With r2SCAN + spin-orbit coupling, we obtain for MnCuOSe (P4/nmm, no. 129) an orbital moments (spins along [110], Cu) of 0.021 μB.
Calculations on Cr₂TiB₄ (Immm, no. 71) with r2SCAN + spin-orbit coupling yield an orbital moments (spins along c, Cr) of -0.010 μB.